Simulation summary

At the PBEsol level, burnt lime (CaO) (at 16 GPa) shows an average electron effective mass of 0.51 m_e. As measured, CaO (phase not stated) at ambient pressure has an electron mass of 0.68 m_e (700 to 800 K, polaron, Hall mobility).